DFT results

Within r²SCAN, ScTaO₄ (scandium tantalate) (Pnc2) (temp. 300 K) is found to have a lattice thermal conductivity within one 100 nm grain (a) of 5.8 W/(m K), a lattice thermal conductivity within one 100 nm grain (b) of 6.3 W/(m K) and a lattice thermal conductivity within one 100 nm grain (c) of 5.4 W/(m K).